First-principles data

[DFT-LDA] orthorhombic Ga3Al2AsP4 [Imm2]: volume of the unit cell = 411.0 Å³, number of formula units Z = 2
[r²SCAN] tetragonal Li8Mg4Hg3CdP8 [P-4]: volume of the unit cell = 441.6 Å³, number of formula units Z = 1
[GGA-PBE] hexagonal TmMg3 [P6_3/mmc]: volume of the unit cell = 396.8 Å³, number of atoms in the cell = 16
[r²SCAN] trigonal SrPtTeO6 [P312]: volume of the unit cell (Z = 1) = 128.1 Å³
[HSE12s] Ta4BC [P4/mbm]: volume of the unit cell = 316.3 Å³, number of formula units Z = 4, volume per atom = 13.18 Å³
[EAM (force field)] orthorhombic Fe3PtNi4 [Pmmm]: volume of the unit cell (Z = 1) = 90.60 Å³
[vdW-DF-cx] ScOCl [Pmmn]: volume of the unit cell = 112.7 Å³, number of atoms in the cell = 6
[GGA-PBEsol] rhombohedral Pb3MgSe2Te2 [R3m]: volume of the unit cell (hexagonal axes, Z = 3) = 693.0 Å³
[r2SCAN+U] LiVMoO6 [P2]: volume of the unit cell (Z = 1) = 177.1 Å³
[r2SCAN+D3(BJ)] AlPSSe3 [P1]: volume of the unit cell (Z = 1) = 149.2 Å³
[r²SCAN] orthorhombic lithium chromate (Li2CrO4) [Pmn2_1]: volume of the unit cell = 175.3 Å³, number of formula units Z = 2
[DFT-LDA] CdZn2HgSeTe3 [Cm]: volume of the unit cell (16 atoms) = 462.4 Å³, volume per atom = 28.90 Å³
[GGA-PBEsol] AuFeTe2 [Cm]: volume of the unit cell = 215.3 Å³, number of atoms in the cell = 8
[SG4] tetragonal YBiS [P4/nmm]: volume of the unit cell = 147.4 Å³, number of formula units Z = 2
[r2SCAN+rVV10] monoclinic K8Pb3MgCl16 [C2/m]: volume of the unit cell = 1651 Å³, number of atoms in the cell = 56, volume per atom = 29.49 Å³
[GGA-PBEsol] orthorhombic Sr2HfTiO6 [Amm2]: volume of the unit cell (20 atoms) = 258.8 Å³, volume per atom = 12.94 Å³
[PET-OMat-S (machine-learned potential)] Ge [P43212]: volume of the unit cell (12 atoms) = 260.0 Å³
[GGA-PBEsol] ZrTiSi2 [P21/m]: volume of the unit cell = 127.9 Å³, number of formula units Z = 2, volume per atom = 15.99 Å³
[DFT-LDA] rhombohedral In3Ga2AsSb4 [R3m]: volume of the unit cell (hexagonal axes, 30 atoms) = 901.9 Å³
[rev-vdW-DF2] monoclinic TiV3SSe7 [Pm]: volume of the unit cell (12 atoms) = 241.2 Å³, volume per atom = 20.10 Å³
[HSE] tetragonal Cs2InCrI2Cl4 [I4/mmm]: volume of the unit cell = 724.9 Å³, number of atoms in the cell = 20
[r²SCAN] monoclinic NaHfI5 [C2/m]: volume of the unit cell = 1135 Å³, number of formula units Z = 4
[GGA-PBEsol] monoclinic Ca2Sc3Se6 [C2/m]: volume of the unit cell = 516.5 Å³, number of formula units Z = 2
[r2SCAN+rVV10] orthorhombic Mg4CdSe5 [Cmc2_1]: volume of the unit cell (40 atoms) = 1060 Å³